Calculated properties

ZrGeSiN4 [Imma, orthorhombic], +0.5% biaxial strain in the (001) plane | DFT (PBEsol) | electron effective mass m* 0.37 m_0
amorphous 40Al2O3·40SiO2·20Y2O3 | a learned potential | density 3.389 g cm⁻³ | number density (ρN) 77.948 atoms/nm³ | mean coordination of the cations 4.820